First-principles data

When ZrIr2Ga (P4/mmm) is calculated with LAK, the unit-cell volume (Z = 1) is 65.15 Å³ and the volume per atom is 16.29 Å³.